Rb$_2$TbYO$_4$ (P$\bar{3}$m1), Mg incorporated on the Tb sublattice ($\mathrm{Mg_{Tb}}$), at the chemical potential limit most favorable to the defect; r2SCAN with HSE06 band edges; E$_{form}$ (E$_F$ at midgap): 0.45 eV